Crystal & Symmetry & Method & Result \\
\hline
HfCoAs & Pnma, orthorhombic & DFT-r2SCAN & root-mean-square displacement of arsenic atoms along a at 298 K 0.060 angstrom; r.m.s. amplitude of vibration of arsenic parallel to the b axis at 298 K 0.058 angstrom; u_rms of As along c at 298 K 0.066 angstrom \\
tetraindium tritelluride & Pnnm, orthorhombic & r2SCAN+rVV10 & root-mean-square displacement of indium atoms along a at 298 K 0.146 angstrom; r.m.s. amplitude of vibration of indium parallel to the b axis at 298 K 0.145 angstrom; u_rms of In along c at 298 K 0.151 angstrom; root-mean-square displacement of tellurium atoms along a at 298 K 0.132 angstrom; r.m.s. amplitude of vibration of tellurium parallel to the b axis at 298 K 0.132 angstrom; u_rms of Te along c at 298 K 0.112 angstrom \\
Cs3Fe2Br9 & P6_3/mmc, hexagonal & r2SCAN+U+rVV10 & u_rms of Cs along c at 298 K 0.171 angstrom; r.m.s. amplitude of thermal vibration of Cs transverse to the c-axis at T = 298 K 0.162 angstrom; u_rms of Fe along c at 298 K 0.136 angstrom; r.m.s. amplitude of thermal vibration of Fe transverse to the c-axis at T = 298 K 0.141 angstrom; u_rms of Br along c at 298 K 0.155 angstrom; r.m.s. amplitude of thermal vibration of Br transverse to the c-axis at T = 298 K 0.152 angstrom \\
strontium zirconium selenide & Pnma, orthorhombic & r2SCAN+rVV10 & root-mean-square displacement of selenium atoms along a at 298 K 0.097 angstrom; r.m.s. amplitude of vibration of selenium parallel to the b axis at 298 K 0.088 angstrom; u_rms of Se along c at 298 K 0.094 angstrom \\